First-principles data

ordered Cd0.25Hg0.75O (Pm, no. 6) by rVV10 (remark: without LO-TO splitting) -> highest phonon wavenumber at q = 0 (without LO–TO splitting) 526 1/cm
In2NSb (P3m1, no. 156) by DFT-r2SCAN (remark: without LO-TO splitting) -> highest phonon wavenumber at q = 0 (without LO–TO splitting) 610 1/cm
LuTaS4 (C2/c, no. 15), +1.5% uniaxial strain parallel to [001] by DFT-PBEsol (remark: without LO-TO splitting) -> highest phonon wavenumber at q = 0 (without LO–TO splitting) 430 1/cm
SrLa2TiO6 (R-3, no. 148) by DFT-r2SCAN (remark: without LO-TO splitting) -> highest phonon wavenumber at q = 0 (without LO–TO splitting) 667 1/cm
MoCo5 (Cmmm, no. 65) by DFT-PBEsol (remark: without LO-TO splitting) -> highest phonon wavenumber at q = 0 (without LO–TO splitting) 272 1/cm
CaHfTeO6 (P-31c, no. 163) by DFT-r2SCAN (remark: without LO-TO splitting) -> highest phonon wavenumber at q = 0 (without LO–TO splitting) 691 1/cm
MgBi2F8 (C2/m, no. 12) by SevenNet-l3i5 (machine-learned potential) (remark: without LO-TO splitting) -> highest phonon wavenumber at q = 0 (without LO–TO splitting) 525 1/cm
Ag3ScF6 (P6322, no. 182) by DFT-r2SCAN (remark: has imaginary modes; without LO-TO splitting) -> highest phonon wavenumber at q = 0 (without LO–TO splitting) 575 1/cm
ordered Rb0.5Na0.5MgAs (P4mm, no. 99) by DFT-PBEsol (remark: without LO-TO splitting) -> highest phonon wavenumber at q = 0 (without LO–TO splitting) 298 1/cm
UBC (Cmcm, no. 63), ε_biax = +2.4% in the (001) plane by PET-OMat-S (machine-learned potential) (remark: without LO-TO splitting) -> highest phonon wavenumber at q = 0 (without LO–TO splitting) 906 1/cm
ordered PbS0.6Se0.4 (R-3m, no. 166), -3% uniaxial strain parallel to [0001] by DFT-r2SCAN (remark: without LO-TO splitting) -> highest phonon wavenumber at q = 0 (without LO–TO splitting) 230 1/cm
Ga2Te5 (I4/m), +2.4% uniaxial strain along [001], other dimensions held by DFT-PBEsol (remark: without LO-TO splitting) -> highest phonon wavenumber at q = 0 (without LO–TO splitting) 222 1/cm